Q: What does DFT-PBEsol give for a sheet of CdI2-type SiS2 (P-3m1) (1 layer)?
A: The conduction-band effective mass is 0.26 mₑ.

Task: estimate the rVV10 result for orthorhombic CuS2Cl (C2221, No. 20).
Answer: conduction-band effective mass 0.37 mₑ

Task: estimate the DFT (r2SCAN) result for orthorhombic TaLi2N2F (Pmmn, No. 59).
Answer: conduction-band effective mass 0.69 mₑ

Task: estimate the r2SCAN+rVV10 result for tetragonal OsTlCsO4 (I-4, No. 82).
Answer: conduction-band effective mass 4.30 mₑ

Q: What does r2SCAN+rVV10 give for tetragonal AuCs2HI6 (I4/mmm, No. 139)?
A: The conduction-band effective mass is 0.75 mₑ.

Task: estimate the DFT (r2SCAN) result for orthorhombic CuScBaSe3 (Cmcm, No. 63) (+3% uniaxial strain along [100], other dimensions held).
Answer: conduction-band effective mass 0.71 mₑ

Q: What does DFT (r2SCAN) give for NaPdGaO4 (Imma)?
A: The conduction-band effective mass is 0.80 mₑ.

Q: What does HSE06 with spin-orbit coupling where it matters, over all directions give for SiTe (Cmc21)?
A: The conduction-band effective mass is 0.26 mₑ.

Q: What does r2SCAN+rVV10 give for orthorhombic Ag2S3 (Fdd2, No. 43)?
A: The conduction-band effective mass is 0.62 mₑ.

Task: estimate the DFT (r2SCAN) result for rhombohedral BiY2CaO6 (R3, No. 146).
Answer: conduction-band effective mass 35.00 mₑ

Task: estimate the DFT (r2SCAN) result for spinel CdEr2S4.
Answer: conduction-band effective mass 0.27 mₑ

Q: What does DFT (r2SCAN) give for monoclinic TcNa2Cl2F4 (C2/m, No. 12)?
A: The conduction-band effective mass is 10.00 mₑ.

Q: What does DFT (r2SCAN) give for trigonal Be2MnPuH8 (P-31m, No. 162)?
A: The conduction-band effective mass is 17.00 mₑ.

Q: What does r2SCAN+rVV10 give for monoclinic C14H10Ag2N2O9 (C2/c, No. 15)?
A: The conduction-band effective mass is 3.10 mₑ.

Q: What does DFT (r2SCAN) give for trigonal AlCuAgF6 (P-31c, No. 163)?
A: The conduction-band effective mass is 26.00 mₑ.

Task: estimate the vdW-DF-cx result for Mg2AuAlTe4 (I-42m).
Answer: conduction-band effective mass 0.12 mₑ

Task: estimate the DFT (r2SCAN) result for monoclinic PbBa2SrTeSe3 (Pm, No. 6).
Answer: conduction-band effective mass 0.43 mₑ

Task: estimate the hybrid DFT (HSE06) result for cubic InCoZrMg (F-43m, No. 216).
Answer: conduction-band effective mass 1.02 mₑ

Q: What does r2SCAN+U give for cubic Cr2Cu3CaSb2O12 (Pn-3, No. 201)?
A: The conduction-band effective mass is 6.00 mₑ.

Task: estimate the r2SCAN+rVV10 result for trigonal Cd2RaSb2 (P-3m1, No. 164).
Answer: conduction-band effective mass 0.11 mₑ

Task: estimate the r2SCAN+rVV10 result for RbKSn2Sb2 (P3m1).
Answer: conduction-band effective mass 0.20 mₑ

Q: What does r2SCAN+rVV10 give for rhombohedral LaRbTeSe (R3m, No. 160)?
A: The conduction-band effective mass is 0.64 mₑ.

Q: What does TASK give for orthorhombic Cd2Mg2CsAs3 (Pmmm, No. 47)?
A: The conduction-band effective mass is 0.20 mₑ.

Task: estimate the r2SCAN+SOC result for trigonal Cd4Mg2Se5Te (P3m1, No. 156).
Answer: conduction-band effective mass 0.14 mₑ